DFT results

[r2SCAN+rVV10] TlZnAsSe3 (P21/m): mean Tl Bader volume = 30.0 Å3, mean Zn Bader volume = 13.4 Å3, mean As Bader volume = 17.9 Å3, mean Se Bader volume = 30.3 Å3